Computed values

| Compound | Space group | Theory | Result |
|---|---|---|---|
| tetragonal LaCo₄Ge₆ | I4̄2m | r2SCAN | average La Bader charge 1.48 e; average Co Bader charge -0.26 e; average Ge Bader charge -0.07 e |
| Sr5TaSb3O15 | P3m1 | r2SCAN | electron band mass 0.43 mₑ |